Calculated properties

When Na$_{2}$CdCl$_{2}$Br$_{2}$ (space group I4/mmm) is calculated with r2SCAN, the E$_{f}$ is -1.56 eV atom⁻¹.
We ran LDA (VWN) on CoNiFe2 (space group Imm2) and found that its net spin moment is 1.52 μB/atom.
We ran r2SCAN on CuP$_{2}$ (space group C2/c) and found that its Cu 3d partial density of states at the Fermi level per eV per Cu atom is 0.21 and its P 3p partial density of states at the Fermi level per eV per P atom is 0.32.
When Ag<sub>2</sub>CeCs<sub>2</sub>Se<sub>4</sub> (space group C2/m, no. 12) is calculated with r2SCAN+rVV10, the E$_{f}$ is -1.27 eV atom⁻¹.